## Ca₂LaLuCu₂Se₆ in Pm
r2SCAN meta-GGA results
remark: doubtful
hole mass (harmonic mean over directions): 0.912 m_e

## CsSrTlCl6 in P312
DFT (PBEsol) results
remark: doubtful
hole mass (harmonic mean over directions): 5.006 m_e

## AlInSi₂S₆ in Cm
LMBJ results
hole mass (harmonic mean over directions): 1.425 m_e

## Ag₂AuTlTiS₄ in P4̄2m
r2SCAN meta-GGA results
hole mass (harmonic mean over directions): 0.631 m_e
highest zone-centre vibration of the computed cell: 391.3 cm⁻¹

## Cu₂GeO₃ in Cc
r2SCAN meta-GGA results
remark: doubtful: the gap is so narrow that the bands may be inverted
hole mass (harmonic mean over directions): 3.625 m_e

## Al₅P₂As₃ in Imm2
r2SCAN+D3(BJ) results
hole mass (harmonic mean over directions): 0.408 m_e

## Ba₆SnO₈ in Fm3̄m
WC results
remark: doubtful
hole mass (harmonic mean over directions): 1.039 m_e

## Cd₄SeS₂Te in Cm
r2SCAN meta-GGA results
hole mass (harmonic mean over directions): 0.304 m_e
highest zone-centre vibration of the computed cell: 259.1 cm⁻¹

## LiCd2GaS4 in I-4, +4.5% biaxial strain in the (001) plane
GLLB-SC results
hole mass (harmonic mean over directions): 0.621 m_e

## nitrogen (N) in Immm, at 3 GPa
HSE06+D3 results
remark: doubtful
hole mass (harmonic mean over directions): 3.522 m_e

## Rb5AgC2O6F2 in Pm
HSE06 hybrid DFT results
remark: doubtful
hole mass (harmonic mean over directions): 8.100 m_e

## InAl₅P₄As₂ in P3m1
rMS-RPBEl results
hole mass (harmonic mean over directions): 0.298 m_e

## LiTaTe₂ in P6₃/mmc
MS-B86bl results
hole mass (harmonic mean over directions): 0.935 m_e

## rhombohedral Lu6MoO12 in R-3, -3% uniaxial strain along [0001], other dimensions held
r2SCAN meta-GGA results
hole mass (harmonic mean over directions): 2.104 m_e
energy relative to the unstrained cell: 12.46 meV/atom
uniaxial stress, positive in tension: -9.753 GPa

## Ga2Al3As4Sb in R3m
r2SCAN meta-GGA results
hole mass (harmonic mean over directions): 0.260 m_e

## LiGaSe2 in I-42d
r2SCAN meta-GGA results
hole mass (harmonic mean over directions): 0.489 m_e

## Ag₂AlGaO₄ in P2/m
optB86b-vdW results
remark: doubtful
hole mass (harmonic mean over directions): 0.773 m_e

## SbNO in I212121
HLE17 results
hole mass (harmonic mean over directions): 5.000 m_e

## C₄H₈N₁₀O₈ in P1̄, at 6 GPa
rVV10 results
hole mass (harmonic mean over directions): 2.607 m_e

## Na2In2OSe3 in C2
HISS results
remark: doubtful
hole mass (harmonic mean over directions): 0.759 m_e

## Rb2InBiBr6 in Fm-3m
DFT (PBEsol) results
remark: doubtful: the gap is so narrow that the bands may be inverted
hole mass (harmonic mean over directions): 0.025 m_e

## PbSnS₂ in P1̄
r2SCAN+rVV10 results
hole mass (harmonic mean over directions): 0.229 m_e

## Pb₃Ta₂O₈ in R3̄m
DFT (PBEsol) results
hole mass (harmonic mean over directions): 0.914 m_e

## SrCu₃InTe₄ in Ama2
TASK results
hole mass (harmonic mean over directions): 0.302 m_e